BaPt2Sn2 (space group P4/nmm) / DFT-r2SCAN / volume of the conventional unit cell 242.8 Å³ / number of formula units Z 2 / volume per atom 24.28 Å³
YCd2InS4 (space group P-3m1) / DFT-HSE06 / unit cell volume (8 atoms) 206.6 Å³